| crystal | symmetry | system | functional | result |
|---|---|---|---|---|
| bixbyite In2O3 | Ia-3 | Zn on In's site next to interstitial H | hybrid DFT (HSE06) | net magnetic moment of the defect with charge +1 1 Bohr magnetons; net magnetic moment of the defect with charge 0 0 Bohr magnetons |
| GaN | - | complex formed by an Al atom occupying a Ga lattice site and an In atom occupying a Ga lattice site | hybrid DFT (HSE06) | net magnetic moment of the defect with charge 0 0 Bohr magnetons |